Simulation summary

When BeCd<sub>3</sub>Se<sub>4</sub> (#215) is calculated with r2SCAN+rVV10 and r2SCAN, the C11 is 76.7 GPa, the C12 is 51.3 GPa and the C44 is 27.5 GPa. When La<sub>4</sub>CaP<sub>5</sub> (#71) is calculated with r2SCAN+rVV10, the C11 is 115 GPa, the C12 is 34.0 GPa, the C13 is 64.4 GPa, the C22 is 146 GPa, the C23 is 35.9 GPa and the C33 is 110 GPa. We ran DFT-r2SCAN on AlGa<sub>2</sub>Y (#123) and found that its C11 is 135 GPa, its C12 is 38.1 GPa, its C13 is 41.9 GPa, its C33 is 159 GPa, its C44 is 45.1 GPa and its C66 is 48.5 GPa. We ran r2SCAN+rVV10 on Ge<sub>2</sub>OF<sub>4</sub> (#9) (remark: elastically unstable) and found that its C11 is 14.0 GPa, its C12 is 8.7 GPa, its C13 is 5.4 GPa, its C22 is 31.2 GPa, its C23 is 8.3 GPa and its C33 is 22.6 GPa. We ran DFT-r2SCAN on Pd<sub>4</sub>Zr<sub>3</sub>As<sub>4</sub> (#6) and found that its C11 is 177 GPa, its C12 is 101 GPa, its C13 is 88.7 GPa, its C22 is 200 GPa, its C23 is 109 GPa and its C33 is 243 GPa. We ran DFT-r2SCAN on CuAg<sub>2</sub>P<sub>4</sub>O<sub>12</sub> (#15) and found that its C11 is 170 GPa, its C12 is 6.6 GPa, its C13 is 57.9 GPa, its C22 is 68.4 GPa, its C23 is 12.6 GPa and its C33 is 78.7 GPa. We ran r2SCAN+rVV10 on MnPSe<sub>3</sub> (#148) and found that its C15 is 3.2 GPa. When NbAlO<sub>4</sub> (#12) is calculated with DFT-r2SCAN, the C44 is 62.6 GPa, the C55 is 66.8 GPa, the C66 is 59.7 GPa, the C15 is 2.6 GPa, the C25 is -4.9 GPa and the C35 is 1.9 GPa. When RhNi<sub>2</sub>La<sub>2</sub> (#71) is calculated with DFT-r2SCAN (remark: elastically unstable), the C44 is -0.8 GPa, the C55 is 6.5 GPa and the C66 is 42.3 GPa. When GaTi<sub>2</sub>Si<sub>3</sub> (#38) is calculated with DFT-r2SCAN, the C44 is 113 GPa, the C55 is 115 GPa and the C66 is 145 GPa. We ran DFT-r2SCAN on SnIn<sub>3</sub>Ag<sub>4</sub> (#25) and found that its C44 is 18.3 GPa, its C55 is 7.0 GPa and its C66 is 25.9 GPa. When Al<sub>11</sub>FeLa (#12) is calculated with DFT-r2SCAN, the C44 is 54.1 GPa, the C55 is 50.9 GPa, the C66 is 57.6 GPa, the C15 is 0.4 GPa, the C25 is -10.9 GPa and the C35 is 5.3 GPa. When ZrRuZn2 (Pmmn) is calculated with DFT-r2SCAN (remark: elastically unstable), the C11 is 244 GPa, the C12 is 126 GPa, the C13 is 100 GPa, the C22 is 198 GPa, the C23 is 117 GPa and the C33 is 189 GPa. We ran DFT-r2SCAN on ScMo6S8 (P1) and found that its C45 is -7.5 GPa and its C56 is -0.8 GPa. When Pd<sub>2</sub>Mg<sub>2</sub>Ca (#127) is calculated with DFT-r2SCAN, the C11 is 121 GPa, the C12 is 53.9 GPa, the C13 is 53.5 GPa, the C33 is 79.2 GPa, the C44 is 26.0 GPa and the C66 is 27.4 GPa. We ran DFT-r2SCAN on Al<sub>2</sub>Hf<sub>2</sub>Sc (#127) and found that its C11 is 183 GPa, its C12 is 56.5 GPa, its C13 is 81.4 GPa, its C33 is 158 GPa, its C44 is 105 GPa and its C66 is 72.6 GPa. When Y<sub>4</sub>SeS<sub>5</sub> (#71) is calculated with r2SCAN+rVV10, the C44 is 22.9 GPa, the C55 is 32.9 GPa and the C66 is 54.3 GPa. We ran r2SCAN+U on TiIn<sub>2</sub>MnO<sub>6</sub> (#146) and found that its C11 is 292 GPa, its C12 is 154 GPa, its C13 is 106 GPa, its C33 is 220 GPa, its C44 is 57.1 GPa and its C14 is 14.7 GPa. We ran DFT-r2SCAN on Pt<sub>5</sub>Ge (#12) and found that its C44 is 7.9 GPa, its C55 is 32.5 GPa, its C66 is 81.3 GPa, its C15 is -5.1 GPa, its C25 is -35.9 GPa and its C35 is -19.4 GPa. When Mg2GeO4 (Imma) is calculated with DFT-r2SCAN, the C11 is 271 GPa, the C12 is 60.3 GPa, the C13 is 135 GPa, the C22 is 327 GPa, the C23 is 123 GPa and the C33 is 240 GPa. When SnPdTe<sub>4</sub> (#10) is calculated with r2SCAN+rVV10, the C44 is 32.2 GPa, the C55 is 25.1 GPa, the C66 is 20.5 GPa, the C15 is -3.5 GPa, the C25 is 16.1 GPa and the C35 is -11.4 GPa. We ran PBEsol+U on Eu<sub>2</sub>GeSe<sub>4</sub> (#4) and found that its C11 is 59.2 GPa, its C12 is 19.6 GPa, its C13 is 23.1 GPa, its C22 is 51.8 GPa, its C23 is 17.7 GPa and its C33 is 62.9 GPa. We ran DFT-r2SCAN on CuNaSe (#129) and found that its C11 is 94.9 GPa, its C12 is 15.2 GPa, its C13 is 30.8 GPa, its C33 is 71.7 GPa, its C44 is 23.0 GPa and its C66 is 14.7 GPa. When CaLa2TiO6 (P21/c) is calculated with DFT-r2SCAN, the C11 is 252 GPa, the C12 is 126 GPa, the C13 is 102 GPa, the C22 is 227 GPa, the C23 is 93.9 GPa and the C33 is 236 GPa.